* Zr<sub>3</sub>Pt<sub>4</sub>Sb<sub>4</sub> (I-42m, No. 121): DFT-r2SCAN elastic constant (C11) 183 GPa, elastic constant (C12) 95.4 GPa, elastic constant (C13) 93.5 GPa, elastic constant (C33) 180 GPa, elastic constant (C44) 57.9 GPa, elastic constant (C66) 65.0 GPa
* wurtzite GaSb (P63mc): r2SCAN+rVV10 elastic constant (C11) 107 GPa, elastic constant (C12) 35.6 GPa, elastic constant (C13) 22.5 GPa, elastic constant (C33) 126 GPa, elastic constant (C44) 27.9 GPa
* Ba<sub>7</sub>Au<sub>4</sub>O (C2/m, No. 12): DFT-r2SCAN elastic constant (C44) 17.9 GPa, elastic constant (C55) 8.1 GPa, elastic constant (C66) 6.5 GPa, elastic constant (C15) 6.4 GPa, elastic constant (C25) -4.8 GPa, elastic constant (C35) -4.3 GPa
* Ti<sub>8</sub>Ge<sub>2</sub>C<sub>3</sub>N<sub>3</sub> (P-3m1, No. 164): DFT-r2SCAN elastic constant (C11) 409 GPa, elastic constant (C12) 117 GPa, elastic constant (C13) 119 GPa, elastic constant (C33) 394 GPa, elastic constant (C44) 157 GPa, elastic constant (C14) 1.4 GPa
* Ba<sub>2</sub>GeS<sub>3</sub>F<sub>2</sub> (Pnma, No. 62): DFT-r2SCAN elastic constant (C11) 84.9 GPa, elastic constant (C12) 35.5 GPa, elastic constant (C13) 22.1 GPa, elastic constant (C22) 87.7 GPa, elastic constant (C23) 35.9 GPa, elastic constant (C33) 60.9 GPa
* SrIn<sub>2</sub>Ga (Amm2, No. 38): DFT-r2SCAN (remark: elastically unstable) elastic constant (C11) 73.1 GPa, elastic constant (C12) 37.6 GPa, elastic constant (C13) 10.7 GPa, elastic constant (C22) 58.8 GPa, elastic constant (C23) 33.7 GPa, elastic constant (C33) 71.6 GPa
* Sr<sub>2</sub>CuSi<sub>3</sub> (Fmmm, No. 69): DFT-r2SCAN elastic constant (C11) 173 GPa, elastic constant (C12) 23.8 GPa, elastic constant (C13) 32.4 GPa, elastic constant (C22) 111 GPa, elastic constant (C23) 22.2 GPa, elastic constant (C33) 175 GPa
* Y<sub>2</sub>Se<sub>2</sub>S (Immm, No. 71): r2SCAN+rVV10 elastic constant (C44) 11.0 GPa, elastic constant (C55) 37.0 GPa, elastic constant (C66) 25.3 GPa
* MnRe2O8 (C2/m): r2SCAN+U+rVV10 elastic constant (C44) 28.2 GPa, elastic constant (C55) 20.9 GPa, elastic constant (C66) 29.7 GPa, elastic constant (C15) 4.6 GPa, elastic constant (C25) -18.5 GPa, elastic constant (C35) -1.9 GPa
* La2Au4GaGe3 (P-4m2): DFT-r2SCAN elastic constant (C11) 146 GPa, elastic constant (C12) 65.9 GPa, elastic constant (C13) 89.2 GPa, elastic constant (C33) 135 GPa, elastic constant (C44) 43.7 GPa, elastic constant (C66) 33.8 GPa
* CdC<sub>5</sub>ONH<sub>5</sub>Cl<sub>2</sub> (C2/c, No. 15): r2SCAN+rVV10 (remark: elastically unstable) elastic constant (C11) 30.1 GPa, elastic constant (C12) 15.8 GPa, elastic constant (C13) 14.0 GPa, elastic constant (C22) 35.7 GPa, elastic constant (C23) 23.0 GPa, elastic constant (C33) 44.1 GPa
* MgIn<sub>6</sub>WO<sub>12</sub> (P-1, No. 2): r2SCAN+U elastic constant (C11) 249 GPa, elastic constant (C12) 125 GPa, elastic constant (C13) 124 GPa, elastic constant (C22) 254 GPa, elastic constant (C23) 128 GPa, elastic constant (C33) 247 GPa